Formula; Symmetry; Method; Total magnetic moment [μB/formula unit]
LaAlH6; R-3m; r2SCAN; 0.00